Calculated properties

r²SCAN+rVV10 with HSE06 band edges run on kermesite (Sb₂OS₂), substitutional vanadium impurity at the Sb site, Wyckoff site 2i, x = 0.04, y = 0.67, z = 0.13 (remark: further charges may be stable) finished: (+2/0) level relative to the valence band maximum = 1.13 eV